First-principles data

r²SCAN+rVV10 run on NaGa(NH2)4 (space group P2_1/c, monoclinic) finished: mh* (∥ b) = 5.7 m₀, valence-band hole effective mass at an angle of 11° to a = 8.6 m₀, mh* (11° from c*) = 21 m₀
r²SCAN+rVV10 and r²SCAN run on NaI·2H2O (space group P-1, triclinic) finished: electron Fröhlich parameter αe = 2.41, conduction-band polaron binding energy = 83 meV, electron polaron effective mass = 0.63 m₀, Fröhlich polaron coupling constant for holes = 10.1, average LO phonon energy = 33 meV
r²SCAN with HSE06 band edges run on ZnGa2Se4 (space group P-42m), Ga vacancy, in the growth that favours it most (remark: further charges may be stable) finished: E_form at the VBM (q = +1) = 0.83 eV, E_form at the VBM (q = 0) = 1.78 eV, E_form at the VBM (q = -1) = 2.87 eV, E_form at the VBM (q = -2) = 4.33 eV, E_form at the VBM (q = -3) = 6.27 eV
DFT-r2SCAN run on YMgPdZn (space group F-43m, cubic) finished: interband imaginary permittivity ε″ at 3 eV = 9.2, interband imaginary permittivity ε″ at 5 eV = 6.3
DFT-r2SCAN run on ZnInSnS4 (space group Imma, orthorhombic) finished: ratio of absorption cross-section to particle volume for a small sphere suspended in water at wavelengths of 400 to 700 nm = 3.5 μm²/μm³, ratio of absorption cross-section to particle volume for a small sphere suspended in water at wavelengths of 700 to 1350 nm = 3.2 μm²/μm³
DFT-r2SCAN run on CuMgZn2S4 (space group I-42m, tetragonal) finished: spectral width of the indefinite-permittivity range = 0.00 eV, average interband dielectric loss factor ε″ over the 800–2500 nm band = 3.2
r²SCAN+rVV10 shifted to the HSE06 gap run on C7H10NO5P (space group P-1) finished: direct optical absorption onset E_onset at 1 μm⁻¹ = 4.67 eV, theoretical absorption edge offset above Eg = 0.19 eV, direct optical absorption onset E_onset at 10 μm⁻¹ = 4.72 eV, optical absorption coefficient for vertical transitions at a wavelength of 589 nm = 0.00 per μm, ideal PCE at 0.5 μm absorber thickness (direct transitions only) = 0.0 %
DFT-r2SCAN run on Ba2Ag4SnGe3 (space group P-4m2, tetragonal) finished: λ at the reflectance dip = 480 nm, R_min at the reflectivity dip = 34 %
r²SCAN with HSE06's shift run on Sn20.9Zn11.9Si4.5O62.7 glass (remark: a learned potential made the glass) finished: refractive index n at λ = 633 nm = 1.985
r²SCAN+rVV10 shifted to the HSE06 gap run on C4H14ClErO9 (space group C2/c, monoclinic) finished: refractive index at 589 nm for light polarized along b = 1.55, refractive index at 589 nm in a direction 39° from the a axis = 1.56, refractive index n for 589 nm light polarised at 19° to the c axis = 1.65
DFT-HSE06 run on CuMg30ZnO32 (space group P4/mmm, tetragonal) finished: magnitude of the largest Cu magnetic moment within atomic spheres = 0.76 μB
r²SCAN with HSE06 band edges run on Aurivillius-phase CaBi2Ta2O9 (space group Cmc2_1, orthorhombic), Sn_Bi center finished: emission linewidth at room temperature for hole capture by the -1 charge state = 0.63 eV
DFT-r2SCAN run on HfPd6Bi (space group P4/mmm, tetragonal) finished: cell volume per atom = 16.5 Å^3/atom
DFT-r2SCAN run on ReP2O7 (space group P-1, triclinic) finished: electron effective mass at 7° from [1−11] = 2.8 m₀, electron effective mass at 15° from [10−1] = 3.6 m₀, electron effective mass at 21° from [110] = 16 m₀
DFT-HSE06 run on C16H10F4I2N6O2 (space group P-1, triclinic) finished: theoretical smallest direct band-gap energy Eg,dir = 3.68 eV, theoretical band gap including spin-orbit coupling = 3.48 eV, theoretical smallest same-k valence-to-conduction gap with SOC = 3.62 eV
r²SCAN+rVV10 run on C4Cl6 (space group C2/m, monoclinic) (remark: doubtful: it includes the strain energy of another functional's geometry) finished: formation energy per atom = 0.06 eV per atom
HSE03 run on CaMgZn2Ga (space group I-4m2, tetragonal) (remark: without LO-TO splitting) finished: highest Γ-point phonon frequency = 237 cm⁻¹
DFT-r2SCAN run on Ba4PtP (space group P2/m), +0.5% biaxial strain in the (010) plane finished: lattice parameter a = 7.924 Å, unit-cell parameter b = 4.613 Å, lattice parameter c = 8.070 Å, theoretical density = 4.365 g cm⁻³, mean nearest-neighbour distance = 3.139 Å, minimum first-shell coordination distance d_min of P = 3.152 Å
r²SCAN+rVV10 run on Li3Y2NpTe6 (space group C2/m, monoclinic) finished: valence-band effective DOS at room temperature = 9.3e+18 cm⁻³, valence-band separation Ev1 − Ev2 within the VBM spin channel = 0.22 eV, E_VBM − E_VBM(opposite spin) = 0.60 eV
DD-RSH-CAM with spin-orbit coupling run on orthorhombic perovskite CdSnO3 finished: theoretical smallest vertical gap relative to the band gap Eg, both from DD-RSH-CAM = 0.00 eV
DFT-r2SCAN run on CuAg2 (space group P4/nmm, tetragonal) finished: unscreened free-electron (Drude) plasma energy = 8.77 eV, minimum unscreened plasma energy over polarizations = 8.47 eV, plasmonic quality factor −ε1/ε2 at 633 nm = 4.9, fraction of incident sunlight absorbed by an opaque specimen = 14 %, visible light transmittance of a 10 nm film = 53 %, spectral width of the indefinite-permittivity range = 0.00 eV
DFT-HSE06 run on LaZnSbO (space group P4/nmm), Sb on O's site (remark: further charges may be stable) finished: transition level (1+/1−) above Ev = 0.41 eV, transition level (1+/1−) below Ec = 0.17 eV
DFT-r2SCAN run on FeNiIr2 (space group I4/mmm, tetragonal) finished: magnitude of the Fe spin magnetic moment with spin-orbit coupling = 3.08 μB, magnitude of the Ni spin magnetic moment with spin-orbit coupling = 0.80 μB
DFT-r2SCAN run on half-Heusler TiIrSb finished: main Raman peak position = 229 cm⁻¹, percentage contribution of the strongest mode to the total integrated Raman intensity = 94, Raman efficiency of the strongest peak = 5400 ×10⁻⁹ per cm per sr, total Raman efficiency S_tot = 5700 ×10⁻⁹ per cm per sr, average electronic contribution to the dielectric constant = 16.21
DFT-r2SCAN run on SrZnSn3 (space group I4mm) finished: electronic density of states at the Fermi level N(EF) = 0.35 per eV per atom
DFT-r2SCAN run on Y3RuIr2In2Sn (space group Amm2, orthorhombic) finished: zz component of the Ru electric-field-gradient tensor in its principal axis system = 9.07 ×10²¹ V/m², magnitude of the Ru quadrupole coupling constant = 101 MHz, highest nuclear quadrupole resonance frequency of ruthenium = 30.0 MHz, zz component of the In electric-field-gradient tensor in its principal axis system = -3.45 ×10²¹ V/m², In quadrupolar asymmetry parameter ηQ = 0.19
r²SCAN + spin-orbit coupling run on K2BeSnS4 (space group I-4, tetragonal) finished: SOC-induced valence-band spin splitting = 0.00 meV, conduction band spin-splitting energy = 0.00 meV
DFT-r2SCAN run on Ba6Al5N (space group R-3c, rhombohedral) finished: zz component of the Ba electric-field-gradient tensor in its principal axis system = -8.09 ×10²¹ V/m², Ba quadrupolar asymmetry parameter ηQ = 0.55, magnitude of the Ba quadrupole coupling constant = 46.2 MHz, highest nuclear quadrupole resonance frequency of barium = 24.2 MHz, zz component of the N electric-field-gradient tensor in its principal axis system = 0.98 ×10²¹ V/m², N quadrupolar asymmetry parameter ηQ = 0.00
DFT-PBEsol run on Zn3(PO4)2 (space group R-3m, rhombohedral) finished: theoretical density = 4.97 g cm⁻³, E_hull (compound itself excluded from the hull) = 110 meV atom⁻¹; vs observed: Zn3(PO4)2 (monoclinic): density = 4 g/cm³ (288 K)
DFT-r2SCAN run on Y3Mg3PtCuAu (space group P-6, hexagonal) finished: electronic density of states N(EF) with SO coupling = 0.74 per eV per atom
DFT-r2SCAN run on ScAgSi (space group Pnma, orthorhombic) finished: electronic density of states at the Fermi level N(EF) = 0.12 per eV per atom
r²SCAN+rVV10 run on C15H23NO (space group C2) finished: mean atoms-in-molecules (AIM) basin volume for C = 9.5 Å^3, mean atoms-in-molecules (AIM) basin volume for H = 6.7 Å^3, mean atoms-in-molecules (AIM) basin volume for O = 16.1 Å^3, mean atoms-in-molecules (AIM) basin volume for N = 11.7 Å^3